Simulation summary

* MgNi2H5 in Cmmm: r2SCAN meta-GGA unit cell volume (16 atoms) 111.7 Å³